DFT results

compound; space group; method; remark; result
trigonal GaSbBP3; P3m1; PBE; -; "unit-cell volume 122.0 Å³; number of atoms in the cell 6"
Mg5Gd; P2/m; MACE-MPA-0 (machine-learned potential); -; "cell volume (6 atoms) 149.5 Å³; volume per atom 24.91 Å³"
hexagonal Ba6AlBiSb; P-6; SevenNet-0 (machine-learned potential); doubtful: it relaxed to a cell whose proportions differ from the given one's by over 8%; unit cell volume (9 atoms) 394.1 Å³
trigonal Hf2MoSiC4; P3m1; r2SCAN; -; "unit cell volume 109.2 Å³; number of formula units Z 1; volume per atom 13.65 Å³"
rhombohedral TlPrTe2; R-3m; r2SCANh; -; unit cell volume (hexagonal axes, Z = 3) 447.7 Å³
orthorhombic PtBiTe; Pmn21; BLYP; -; cell volume (6 atoms) 174.3 Å³
Sn2PtSe6; P-3m1; vdW-DF-C09; doubtful: it relaxed to a cell whose proportions differ from the given one's by over 8%; "unit cell volume (9 atoms) 212.8 Å³; volume per atom 23.64 Å³"
tetragonal K2UO4; I4/mmm; r2SCAN; -; "conventional cell volume 248.6 Å³; number of formula units Z 2"